Computed values

alpha-SnO in P4/nmm
functional: r2SCAN+rVV10
α_V/3 at 300 K: 16.8 ×10⁻⁶ K⁻¹
fully quasi-harmonic thermal expansion coefficient at 300 K: 19.1 ×10⁻⁶ K⁻¹
Grüneisen parameter γ at 300 K: 0.78
thermal pressure coefficient γ_V at 300 K: 1.6 MPa/K
zero-point volume expansion: 0.76 % of volume